{"formula": "C₁₂H₂₀MnN₆O₈S₂", "sg": "C2/m, #12", "xc": "r2SCAN+rVV10", "net moment [μB/formula unit]": 5.00}
{"formula": "Hf₃TaNi₂", "sg": "Fd-3m, #227", "xc": "r2SCAN meta-GGA", "net moment [μB/formula unit]": 0.00}
{"formula": "Hf5Co4Cu", "sg": "P4/mmm", "xc": "r2SCAN meta-GGA", "net moment [μB/formula unit]": 3.40}
{"formula": "Li₂CdZnSb₂", "sg": "I-42d, #122", "xc": "r2SCAN+rVV10", "net moment [μB/formula unit]": 0.00}
{"formula": "Ru₂GeP", "sg": "P2₁/c, #14", "xc": "r2SCAN meta-GGA", "net moment [μB/formula unit]": 0.00}
{"formula": "HfOBr₂", "sg": "P6₃/mmc, #194", "xc": "r2SCAN+rVV10", "net moment [μB/formula unit]": 0.00}
{"formula": "CaHg3Cd3O6(OH)Cl", "sg": "C2/m", "xc": "r2SCAN+rVV10", "net moment [μB/formula unit]": 0.00}
{"formula": "Ag₃In₄O₈", "sg": "R-3m, #166", "xc": "r2SCAN meta-GGA", "remark": "the magnetic order is undecided", "net moment [μB/formula unit]": 0.90}
{"formula": "VReSe₄", "sg": "P-6m2, #187", "xc": "DFT (PBE)", "remark": "another spin order may be lower", "net moment [μB/formula unit]": 0.71}
{"formula": "NiZn₂", "sg": "C2/m, #12", "xc": "r2SCAN meta-GGA", "net moment [μB/formula unit]": 0.00}
{"formula": "CaB₂C₂", "sg": "I4/mcm, #140", "xc": "HSE06 hybrid DFT", "net moment [μB/formula unit]": 0.00}
{"formula": "LiLaGeSe4", "sg": "Ama2", "xc": "r2SCAN+rVV10", "net moment [μB/formula unit]": 0.00}
{"formula": "Pd₃PtCu", "sg": "P2₁/m, #11", "xc": "r2SCAN meta-GGA", "net moment [μB/formula unit]": 1.34}
{"formula": "Lu₂Ac₃Al₃O₁₂", "sg": "Ia-3d, #230", "xc": "r2SCAN meta-GGA", "net moment [μB/formula unit]": 0.00}
{"formula": "Mn₆CoRu", "sg": "C2/m, #12", "xc": "r2SCAN meta-GGA", "remark": "the magnetic order is undecided", "net moment [μB/formula unit]": 0.00}
{"formula": "Gd₃AsO₇", "sg": "Pnma, #62", "xc": "r2SCAN meta-GGA", "remark": "the magnetic order is undecided", "net moment [μB/formula unit]": 0.00}